Computed values

crystal & symmetry & functional & volume of the conventional unit cell [Å³] & number of atoms in the cell \\
\hline
cubic rubidium gold chloride Rb$_2$AuCl & Fm$\bar{3}$m, cubic & PET-OMat-S (machine-learned potential) & 565.1 & 16 \\